Calculated properties

Formula; Space group; Theory; Remark; Result
La2CoNiO6; R-3; HSE06; -; "unit-cell volume (hexagonal axes) 340.1 Å³; number of formula units Z 3"
TaRu₅ intermetallic; P4/mmm, #123; WC; -; "unit cell volume (6 atoms) 84.99 Å³; volume per atom 14.16 Å³"
TaIr intermetallic; Pnma, #62; rev-vdW-DF2; -; cell volume (8 atoms) 129.3 Å³
PbBiO2Cl; Cmcm; PBE; -; unit cell volume (20 atoms) 411.0 Å³
InGaSe2; C2/c; rev-vdW-DF2; -; "volume of the conventional unit cell (16 atoms) 421.6 Å³; volume per atom 26.35 Å³"
CuTeSe; P2₁3, #198; PET-MAD-S 1.6 (machine-learned potential); -; volume of the unit cell (12 atoms) 262.2 Å³
cubic cesium silver bismuth chloride; -; r2SCAN+rVV10; -; conventional cell volume (Z = 4) 1232 Å³
titanium ruthenium nickel germanide TiRuNi₂Ge₂; P4mm, #99; HSE06; -; "volume of the unit cell 79.75 Å³; number of atoms in the cell 6"
lanthanum nickel phosphide La₃Ni₂₀P₆; Fm3̄m, #225; PBE; -; "unit cell volume 1501 Å³; number of formula units Z 4"
lithium scandium nickel germanide LiScNiGe; F4̄3m, #216; PBE; -; "unit cell volume 222.6 Å³; number of formula units Z 4"
CuIn; R-3m; PBEsol; -; "conventional cell volume (hexagonal axes) 104.8 Å³; number of atoms in the cell 6"
cubic cadmium fluoride; -; r2SCAN; -; "unit cell volume 157.8 Å³; number of atoms in the cell 12"
manganese indium gallium telluride MnInGaTe₄; I4̄, #82; r2SCAN; not the ground state; "unit-cell volume (14 atoms) 468.0 Å³; volume per atom 33.43 Å³"
UFeSn; P-62m; PET-OMat-S (machine-learned potential); -; "unit cell volume 172.9 Å³; number of formula units Z 3"
Ce₄B₃C₅; Pmm2, #25; SevenNet-0 (machine-learned potential); -; "unit cell volume 157.4 Å³; number of formula units Z 1; volume per atom 13.11 Å³"
barium iron lead oxide Ba₃Fe₂PbO₉; P3̄m1, #164; PBEsol; not the ground state; "unit-cell volume 196.1 Å³; number of atoms in the cell 15"